Calculated properties

| Formula | Symmetry | Theory | Bulk modulus [GPa] |
|---|---|---|---|
| orthorhombic BaMg4Pd | Pmma | r2SCAN | 32 |